Computed values

Formula, Symmetry, System, Functional, Energy relative to the unstrained cell [meV/atom], "Mean in-plane stress, positive in tension [GPa]"
Ta6W5Nb, Immm, "-1.5% biaxial strain in the (001) plane, other dimensions held", PET-OMAD-S (machine-learned potential), 11.35, -7.534